Computed values

formula  space group  functional  V/N [Å3/atom]
CsCu₃S₂  C2/m  BEEF-vdW  20.8